Calculated properties

r2SCAN meta-GGA predicts that rhombohedral O₂SrYb [R3̄m, #166] has a ρ of 7.98 g/cm³, an energy relative to the most stable decomposition products of 24 meV per atom and an E_coh of 5.43 eV per atom. DFT (PBE) gives tetragonal F₂Pb [P4₁2₁2, #92] a ρ of 6.69 g/cm³, an energy relative to the most stable decomposition products of 43 meV per atom and an E_coh of 4.08 eV per atom. Experiment gives F2Pb (phase not stated) a density of 8.24 g/cm³ (298 K) and a cohesive energy of 3.51 eV per atom (heats of formation). BEEF-vdW predicts that monoclinic As₃Ca₃In [Cm, #8] has a ρ of 4.05 g/cm³ and a DOS at EF of 0.00 per eV per atom. r2SCAN+rVV10 predicts that Lu2Bi2Hf3S12 [C2/m] has a ρ of 5.90 g/cm³, an energy relative to the most stable decomposition products of 62 meV per atom and an E_coh of 5.28 eV per atom. r2SCAN+rVV10 predicts that tetragonal LaPd₂Si₂ [I4/mmm, #139] has a ρ of 7.48 g/cm³, an E_coh of 5.52 eV per atom and a DOS at EF of 0.455 per eV per atom. DFT (PBE) gives KMn2SnO6 [Cmcm] a ρ of 3.85 g/cm³, an energy relative to the most stable decomposition products of 65 meV per atom and an E_coh of 4.72 eV per atom. r2SCAN meta-GGA predicts that hexagonal Al₂U [P6₃/mmc, #194] has a ρ of 8.28 g/cm³, an E_coh of 4.49 eV per atom and a DOS at EF of 0.57 per eV per atom. Experiment gives Al2U (Fd-3m) a density of 8.1 g/cm³ (293 K). r2SCAN+U predicts that MnPd2O6 [P-31m] has a ρ of 5.75 g/cm³.